Calculations on Li2BaCaN2 [P21/m] with r2SCAN meta-GGA yield a magnetic moment per formula unit of 0.00 μB.

With r2SCAN+U, we obtain for Cd₇Fe₂₃O₄₀ [P1, no. 1] a magnetic moment per formula unit of 0.00 μB.